Calculated properties

According to r2SCAN+rVV10, Sc<sub>3</sub>NiCu<sub>2</sub> (space group P4/mmm) has a unit cell volume of 97.82 Å³ and a number of formula units Z of 1.

According to r2SCAN+rVV10, GaSnTaS5 (space group P-3) has a unit cell volume of 1380 Å³ and a number of atoms in the cell of 64.

According to PBE, BaSeS (space group Cc) has a conventional cell volume (Z = 4) of 386.3 Å³.

At the r²SCAN level, Tb2Fe17N3 (space group R-3m) shows a unit-cell volume (hexagonal axes) of 823.0 Å³ and a number of atoms in the cell of 66.

At the PBE+D3(BJ) level, TaTi<sub>2</sub>SnSe<sub>8</sub> (space group P2/m) shows a unit-cell volume of 269.6 Å³ and a number of atoms in the cell of 12.

According to HSE06+D3, Ga<sub>15</sub>SbS<sub>16</sub> (space group P3m1) has a volume of the unit cell of 685.8 Å³, a number of atoms in the cell of 32 and a volume per atom of 21.43 Å³.

According to r²SCAN, Zn<sub>6</sub>SSe<sub>4</sub>Te (space group P3m1) has a unit cell volume of 277.8 Å³ and a number of formula units Z of 1.

According to r2SCANh, HfB2O5 (space group P21/c) has a volume of the unit cell (32 atoms) of 269.8 Å³.

At the r²SCAN level, PtCd<sub>2</sub>Ag<sub>2</sub> (space group Cm) shows a unit cell volume of 177.3 Å³ and a number of formula units Z of 2.

According to r²SCAN, IrRhGe<sub>4</sub> (space group P4/mmm) has a cell volume (6 atoms) of 102.8 Å³.

According to HSEsol, Hg<sub>16</sub>ZnBe<sub>15</sub>Te<sub>32</sub> (space group I-4) has a cell volume of 3498 Å³ and a number of formula units Z of 2.

At the r²SCAN level, Ag3VO4 (space group C2/c) shows a unit cell volume (32 atoms) of 469.4 Å³.

At the PET-OMAD-S (machine-learned potential) level, AuGaTe<sub>2</sub> (space group R-3m) shows a volume of the conventional unit cell (hexagonal axes, Z = 3) of 283.1 Å³.

According to PBEsol, zirconium monosilicide (space group Fm-3m) has a unit cell volume (Z = 4) of 152.9 Å³.

According to revTPSS, orthorhombic perovskite strontium metaplumbate has a unit-cell volume of 299.8 Å³, a number of atoms in the cell of 20 and a volume per atom of 14.99 Å³.

At the r²SCAN level, Fe<sub>8</sub>B<sub>3</sub>C (space group P422) (remark: doubtful) shows a volume of the unit cell of 108.6 Å³ and a number of atoms in the cell of 12.

According to r2SCAN+rVV10, HfSn<sub>2</sub>S<sub>4</sub> (space group Pbam) has a volume of the unit cell (Z = 2) of 366.4 Å³.

At the r²SCAN level, Sc<sub>6</sub>AsP<sub>2</sub>S<sub>3</sub> (space group C2/m) shows a cell volume V of 445.9 Å³ and a number of atoms in the cell of 24.

At the r²SCAN level, LaTc<sub>2</sub>Ge<sub>2</sub> (space group I4/mmm) shows a cell volume V (Z = 2) of 194.0 Å³.

At the LDA level, cotunnite-type calcium dihydride (space group Pnma) shows a volume of the unit cell of 131.2 Å³ and a number of formula units Z of 4.

At the HSE06 level, Zn<sub>4</sub>CoMnGe<sub>3</sub>Te<sub>9</sub> (space group Cm) shows a unit-cell volume (Z = 2) of 1043 Å³.

According to HSE06+D3, SiTeS (space group Ima2) has a cell volume (Z = 4) of 388.9 Å³ and a volume per atom of 32.41 Å³.

According to PBE+U, EuY<sub>2</sub>S<sub>4</sub> (space group I-42d) has a cell volume V (Z = 4) of 611.8 Å³.

At the CHGNet 0.3.0+D3(BJ) (machine-learned potential) level, rock-salt silver(I) chloride (space group Fm-3m) shows a unit cell volume of 167.2 Å³ and a number of formula units Z of 4.